Calculated properties

[r²SCAN] Ba2Sr6RhIr (Fm-3m): unit-cell volume (Z = 4) = 1758 Å³, volume per atom = 43.96 Å³
[r²SCAN+rVV10] 2H-tungsten diselenide: volume of the conventional unit cell = 124.1 Å³, number of formula units Z = 2
[TM] Ba2Ag6In (P-3m1): unit cell volume = 215.7 Å³, number of atoms in the cell = 9
[GGA-PBEsol] CaGa2Se2Te2 (C2): unit cell volume = 403.0 Å³, number of atoms in the cell = 14, volume per atom = 28.79 Å³
[r²SCAN] Na2Fe3O6 (P-1): conventional cell volume = 125.2 Å³, number of formula units Z = 1
[WC] CsHSe3 (P21): unit-cell volume = 297.8 Å³, number of formula units Z = 2
[MACE-MPA-0 (machine-learned potential)] GaInO3 (R3m) (remark: doubtful: it relaxed to a cell whose proportions differ from the given one's by over 8%): unit cell volume (hexagonal axes, 15 atoms) = 194.1 Å³
[r²SCAN] Cd2HgSe3 (Cmc21): conventional cell volume = 698.5 Å³, number of formula units Z = 4
[r²SCAN] Ta3Al5 (Pmmm): unit cell volume = 128.8 Å³, number of formula units Z = 1
[r²SCAN+U] Co3ZrO5 (Pc): unit cell volume = 844.6 Å³, number of formula units Z = 8
[GGA-PBEsol] magnesium germanium phosphide (P-4m2): unit cell volume (Z = 1) = 87.40 Å³
[r²SCAN] CeTi7Fe8 (Pm-3m): conventional cell volume = 225.6 Å³, number of atoms in the cell = 16
[GGA-PBEsol] lanthanum copper oxyselenide (P4/nmm): volume of the conventional unit cell = 139.4 Å³, number of formula units Z = 2, volume per atom = 17.43 Å³
[r²SCAN] Pt15HfSe16 (Fmm2): cell volume = 2810 Å³, number of atoms in the cell = 128
[r²SCAN+U+rVV10] RbFeSiO4 (P21): volume of the unit cell = 437.9 Å³, number of atoms in the cell = 28
[r²SCAN] Ca2EuVO6 (R-3): unit cell volume (hexagonal axes, 30 atoms) = 383.4 Å³
[GGA-PBE] TmPt2Cd (Fm-3m): unit cell volume (Z = 4) = 304.6 Å³
[r²SCAN] TlPdSb2O8 (P-1): volume of the conventional unit cell = 292.3 Å³, number of atoms in the cell = 24, volume per atom = 12.18 Å³
[rev-vdW-DF2] Si2C3 (R3m): cell volume V (hexagonal axes, Z = 6) = 298.8 Å³
[r²SCAN] SrIr2Ge2 (I4/mmm): cell volume V = 190.4 Å³, number of formula units Z = 2
[GGA-PBEsol] Ga5P4Sb (Cm): cell volume V = 431.3 Å³, number of formula units Z = 2, volume per atom = 21.56 Å³
[r²SCAN] Fe3Co4Zn (I41/amd): cell volume V = 363.8 Å³, number of atoms in the cell = 32
[r²SCAN] Heusler Ni2ZrSn: unit-cell volume (Z = 4) = 245.8 Å³, volume per atom = 15.36 Å³
[GGA-PBEsol] LuRh3B (Pm-3m): volume of the unit cell = 69.95 Å³, number of atoms in the cell = 5
[GGA-PBEsol] cubic sodium thioantimonate: volume of the unit cell = 359.5 Å³, number of formula units Z = 2, volume per atom = 22.47 Å³
[rev-vdW-DF2] CaNb2In4 (I4/mmm): volume of the unit cell (Z = 2) = 315.7 Å³
[SG4] PdAu7 (Fm-3m): unit cell volume (32 atoms) = 530.7 Å³, volume per atom = 16.58 Å³
[GGA-PBEsol] zinc-blende SiGe (F-43m): volume of the conventional unit cell = 171.6 Å³, number of formula units Z = 4
[MACE-MPA-0 (machine-learned potential)] CaPbTe2 (P4/mmm): unit cell volume (Z = 1) = 137.5 Å³
[r²SCAN] FeV2S4 (C2/m) (remark: doubtful): volume of the conventional unit cell = 218.3 Å³, number of atoms in the cell = 14, volume per atom = 15.59 Å³
[HSE] SrFeSbO5 (C2/c): unit cell volume (Z = 4) = 440.0 Å³, volume per atom = 13.75 Å³
[SevenNet-l3i5 (machine-learned potential)] Pb2TiRuO6 (I4/m): cell volume V (Z = 2) = 251.5 Å³